Calculated properties

TaPd₂Pt (space group I4/mmm, no. 139) was studied in r²SCAN, where its DOS(EF) (with SOC) equals 0.39 per eV per atom.
NaAg₂IrBr₈ (space group P1̄, no. 2) was studied in r2SCAN+rVV10, where its DOS(EF) (with SOC) equals 0.36 per eV per atom.
Hf2ZrIr3 (space group Cmmm) was studied in r²SCAN, where its DOS(EF) (with SOC) equals 0.66 per eV per atom and its cohesive energy Ec including the spin-orbit interaction equals 7.06 eV/atom.
Within r²SCAN, Sc₄SnGeN (space group Cmcm, no. 63) is found to have a DOS(EF) (with SOC) of 0.71 per eV per atom.
Within r²SCAN, Sc₃Te (space group P4/mmm, no. 123) is found to have a DOS(EF) (with SOC) of 0.90 per eV per atom.
Within r²SCAN, Y2Pt4AlSi3 (space group P-4m2) is found to have a DOS(EF) (with SOC) of 0.47 per eV per atom and a cohesive energy Ec including the spin-orbit interaction of 5.82 eV/atom.
Sc₃Te₃Se (space group I4₁32, no. 214) was studied in r2SCAN+rVV10, where its DOS(EF) (with SOC) equals 0.47 per eV per atom.
Within r²SCAN, In4Sn3 (space group R-3m) is found to have a DOS(EF) (with SOC) of 0.51 per eV per atom.
TaVAl (space group Imma, no. 74) was studied in r²SCAN, where its DOS(EF) (with SOC) equals 0.65 per eV per atom and its cohesive energy Ec including the spin-orbit interaction equals 5.50 eV/atom.
MnPt₆Sn (space group P4/mmm, no. 123) was studied in r²SCAN, where its DOS(EF) (with SOC) equals 0.76 per eV per atom.
Within r²SCAN, Pd3Au (space group Pmmn) is found to have a DOS(EF) (with SOC) of 1.27 per eV per atom.
Within r²SCAN, YPt₃B (space group P4mm, no. 99) is found to have a DOS(EF) (with SOC) of 0.17 per eV per atom and a cohesive energy Ec including the spin-orbit interaction of 6.11 eV/atom.
YAu4Zn (space group C2/m) was studied in r²SCAN, where its DOS(EF) (with SOC) equals 0.36 per eV per atom.
Co₄Ni₄Ir (space group I4/mmm, no. 139) was studied in r²SCAN, where its DOS(EF) (with SOC) equals 1.02 per eV per atom and its cohesive energy Ec including the spin-orbit interaction equals 4.79 eV/atom.
Within r2SCAN+rVV10, HfZr₃Bi₄ (space group Pmmn, no. 59) is found to have a DOS(EF) (with SOC) of 0.59 per eV per atom.
Y₃AuAl₂ (space group P4/mmm, no. 123) was studied in r²SCAN, where its DOS(EF) (with SOC) equals 0.61 per eV per atom.
Within r²SCAN, CuAu₈In₂ (space group Immm, no. 71) is found to have a DOS(EF) (with SOC) of 0.33 per eV per atom.
Within r2SCAN+rVV10, AgBiMgTe₃ (space group P2₁/m, no. 11) is found to have a DOS(EF) (with SOC) of 0.06 per eV per atom.
Within r²SCAN, ScTiTa2C4 (space group P2/m) is found to have a DOS(EF) (with SOC) of 0.20 per eV per atom and a cohesive energy Ec including the spin-orbit interaction of 7.63 eV/atom.
Y2Ir3AuGa4 (space group P-4m2) was studied in r²SCAN, where its DOS(EF) (with SOC) equals 0.49 per eV per atom.
Cs₂PtAs (space group Amm2, no. 38) was studied in r2SCAN+rVV10, where its DOS(EF) (with SOC) equals 0.38 per eV per atom.
Pu₂Au₃Al₄Si₂ (space group Cmmm, no. 65) was studied in r²SCAN, where its DOS(EF) (with SOC) equals 0.69 per eV per atom.
Y6Ag5Sn (space group Immm) was studied in r²SCAN, where its DOS(EF) (with SOC) equals 0.60 per eV per atom.
Within r²SCAN, SrHfRh (space group P4/nmm, no. 129) is found to have a DOS(EF) (with SOC) of 0.89 per eV per atom.
Within r²SCAN, Mg₉In₂Sn (space group P4/mmm, no. 123) is found to have a DOS(EF) (with SOC) of 0.39 per eV per atom.
Ca₂AuGa₃Al₄ (space group P4̄m2, no. 115) was studied in r²SCAN, where its DOS(EF) (with SOC) equals 0.21 per eV per atom.
Within r2SCAN+rVV10, BaSn₄Bi₂ (space group C2/m, no. 12) is found to have a DOS(EF) (with SOC) of 0.44 per eV per atom.
Within r²SCAN, Hf₂VNi₂Pd₂As₄ (space group Pm, no. 6) is found to have a DOS(EF) (with SOC) of 0.27 per eV per atom.
Pt₂CuZn₈ (space group Immm, no. 71) was studied in r²SCAN, where its DOS(EF) (with SOC) equals 0.25 per eV per atom and its cohesive energy Ec including the spin-orbit interaction equals 2.65 eV/atom.
Within r²SCAN, Ti₆ZnSn (space group Pm3̄, no. 200) is found to have a DOS(EF) (with SOC) of 1.06 per eV per atom.
Within r2SCAN+rVV10, La₃CoSb (space group Pm3̄m, no. 221) is found to have a DOS(EF) (with SOC) of 0.64 per eV per atom.
Within r²SCAN, Ti₂PdAu₂ (space group C2/m, no. 12) is found to have a DOS(EF) (with SOC) of 0.50 per eV per atom.